Calculated properties

- dicobalt nitride in Pnnm: r²SCAN + spin-orbit coupling orbital moment μ_L of Co for b-axis magnetisation 0.038 Bohr magnetons
- Fe5 V2 in I4/mmm: r²SCAN + spin-orbit coupling orbital moment μ_L of V for spins parallel to the c axis -0.017 Bohr magnetons, vanadium orbital moment m_orb for S ∥ a -0.020 Bohr magnetons
- Ca3 Ni6 Pd1 Pt2 in R-3m: r²SCAN + spin-orbit coupling orbital moment μ_L of Ni for spins parallel to the c axis 0.039 Bohr magnetons, orbital moment μ_L of Pd for spins parallel to the c axis 0.006 Bohr magnetons, orbital moment μ_L of Pt for spins parallel to the c axis 0.033 Bohr magnetons, palladium orbital moment m_orb for S ∥ a 0.006 Bohr magnetons
- Ag2 Ge1 Mn2 S6 in C2/m: r²SCAN + spin-orbit coupling Ag orbital moment for magnetization along [1 −0.03 −0.91] 0.001 Bohr magnetons
- CrCo2Zn2 in I4/mmm: r²SCAN + spin-orbit coupling orbital moment μ_L of Co for spins parallel to the c axis 0.032 Bohr magnetons, cobalt orbital moment m_orb for S ∥ a 0.042 Bohr magnetons
- Mn4 P2 Zr1 in P42/mnm: r²SCAN + spin-orbit coupling orbital moment μ_L of Zr for spins parallel to the c axis -0.001 Bohr magnetons, zirconium orbital moment m_orb for S ∥ a -0.002 Bohr magnetons
- Ni1 Rh1 Sn1 Ti1 in I-4m2: r²SCAN + spin-orbit coupling orbital moment μ_L of Ni for spins parallel to the c axis 0.045 Bohr magnetons, nickel orbital moment m_orb for S ∥ a 0.028 Bohr magnetons
- V6InSb in Pm-3: r²SCAN + spin-orbit coupling orbital moment μ_L of V with magnetisation parallel to [111] -0.018 Bohr magnetons, orbital moment μ_L of V with magnetisation parallel to [2 −1 −1] -0.019 Bohr magnetons
- Ni2 Pd1 Pt2 in C2/m: r²SCAN + spin-orbit coupling orbital moment μ_L of Pt for b-axis magnetisation 0.101 Bohr magnetons
- SrCoRhO6 in P1: r²SCAN + spin-orbit coupling Co orbital moment for magnetization along [0.91 −0.93 1] 0.028 Bohr magnetons, Rh orbital moment for magnetization along [0.91 −0.93 1] 0.015 Bohr magnetons, Co orbital moment for magnetization along [−0.96 1 0.78] 0.032 Bohr magnetons, Rh orbital moment for magnetization along [−0.96 1 0.78] 0.017 Bohr magnetons
- Ba4CuRe2O12 in C2/m: r²SCAN + spin-orbit coupling Cu orbital moment for magnetization along [−0.27 0 1] 0.032 Bohr magnetons, orbital moment μ_L of Cu for b-axis magnetisation 0.033 Bohr magnetons
- Co1 In2 Ti6 in P-62m: r²SCAN + spin-orbit coupling orbital moment μ_L of Co with magnetisation parallel to [120] 0.002 Bohr magnetons
- Co2Al3 in I4/mmm: r²SCAN + spin-orbit coupling orbital moment μ_L of Co for spins parallel to the c axis 0.026 Bohr magnetons
- Mn1 Pt2 Ta1 in P4/mmm: r²SCAN + spin-orbit coupling orbital moment μ_L of Ta for spins parallel to the c axis -0.071 Bohr magnetons
- Ga3 Ir4 V1 in I4/mmm: r²SCAN + spin-orbit coupling orbital moment μ_L of V for spins parallel to the c axis 0.025 Bohr magnetons, orbital moment μ_L of Ir for spins parallel to the c axis 0.002 Bohr magnetons, vanadium orbital moment m_orb for S ∥ a 0.000 Bohr magnetons, iridium orbital moment m_orb for S ∥ a 0.006 Bohr magnetons
- Co1 La2 Mg4 Pt1 in Amm2: r²SCAN + spin-orbit coupling orbital moment μ_L of Co for spins parallel to the c axis 0.067 Bohr magnetons, orbital moment μ_L of Pt for spins parallel to the c axis 0.005 Bohr magnetons, cobalt orbital moment m_orb for S ∥ a 0.076 Bohr magnetons, platinum orbital moment m_orb for S ∥ a -0.003 Bohr magnetons
- Ir2 Mn1 Rh1 in I4/mmm: r²SCAN + spin-orbit coupling manganese orbital moment m_orb for S ∥ a 0.059 Bohr magnetons, rhodium orbital moment m_orb for S ∥ a -0.040 Bohr magnetons
- Co4 Ni5 in I4/mmm: r²SCAN + spin-orbit coupling orbital moment μ_L of Co for spins parallel to the c axis 0.074 Bohr magnetons, cobalt orbital moment m_orb for S ∥ a 0.074 Bohr magnetons
- Al1 B2 Mn5 Ti2 in P4/mbm: r²SCAN + spin-orbit coupling orbital moment μ_L of Ti for spins parallel to the c axis -0.009 Bohr magnetons, titanium orbital moment m_orb for S ∥ a -0.010 Bohr magnetons
- Ti3Fe2Co in P-3m1: r²SCAN + spin-orbit coupling orbital moment μ_L of Co for spins parallel to the c axis 0.041 Bohr magnetons, cobalt orbital moment m_orb for S ∥ a 0.041 Bohr magnetons
- Cu3 S2 in P-421m: r²SCAN + spin-orbit coupling orbital moment μ_L of S for spins parallel to the c axis -0.003 Bohr magnetons, sulfur orbital moment m_orb for S ∥ a -0.001 Bohr magnetons
- Ni1 Pd1 Rh2 in P4/mmm: r²SCAN + spin-orbit coupling orbital moment μ_L of Ni for spins parallel to the c axis 0.075 Bohr magnetons, nickel orbital moment m_orb for S ∥ a 0.058 Bohr magnetons
- Fe1 Hf3 Sn2 Zr3 in P-62m: r²SCAN + spin-orbit coupling orbital moment μ_L of Fe for b-axis magnetisation 0.037 Bohr magnetons
- Fe1 Nb4 Ni1 in P4/mcc: r²SCAN + spin-orbit coupling orbital moment μ_L of Nb for spins parallel to the c axis -0.006 Bohr magnetons, orbital moment μ_L of Fe for spins parallel to the c axis 0.044 Bohr magnetons, orbital moment μ_L of Ni for spins parallel to the c axis 0.012 Bohr magnetons, niobium orbital moment m_orb for S ∥ a -0.003 Bohr magnetons, nickel orbital moment m_orb for S ∥ a 0.009 Bohr magnetons